When Hf3Ru4Sb (R-3m) is calculated with SevenNet-0 (machine-learned potential), the wavenumber of the lowest-lying optical phonon at the Brillouin zone centre (negative if imaginary) is 59.60 cm^-1. When Hf1 N4 Ti2 V1 (P3m1, No. 156) is calculated with MACE-MPA-0 (machine-learned potential), the wavenumber of the lowest-lying optical phonon at the Brillouin zone centre (negative if imaginary) is 101.0 cm^-1. We ran EAM (force field) on Co1 Ni3 Pd3 (R3m, No. 160) and found that its wavenumber of the lowest-lying optical phonon at the Brillouin zone centre (negative if imaginary) is 43.82 cm^-1. When La3 Pd2 Pt7 (R-3m, No. 166) is calculated with PET-OMat-S (machine-learned potential), the wavenumber of the lowest-lying optical phonon at the Brillouin zone centre (negative if imaginary) is 48.67 cm^-1. When Ac1 Cs1 F4 (P4/mmm, No. 123) is calculated with SevenNet-l3i5 (machine-learned potential), the wavenumber of the lowest-lying optical phonon at the Brillouin zone centre (negative if imaginary) is 51.06 cm^-1. When S5 Se2 Te1 Zn8 (P3m1, No. 156) is calculated with Stillinger-Weber (force field), the wavenumber of the lowest-lying optical phonon at the Brillouin zone centre (negative if imaginary) is 28.88 cm^-1. We ran DFT-PBEsol on Sr2CaPbTe4 (P2/m) (+1.5% uniaxial strain along [001], other dimensions held) and found that its wavenumber of the lowest-lying optical phonon at the Brillouin zone centre (negative if imaginary) is 39.90 cm^-1, its mean high-frequency relative permittivity is 8.103 and its polarization-averaged long-wavelength refractive index is 2.847. We ran hybrid DFT (HSE06) on Al1 Au1 S2 (P2/c, No. 13) and found that its wavenumber of the lowest-lying optical phonon at the Brillouin zone centre (negative if imaginary) is 46.00 cm^-1.